First-principles data

Calculations on In3BP3As (#38) with DFT (r2SCAN) yield a volume of the unit cell of 360.4 Å³ and a number of atoms in the cell of 16.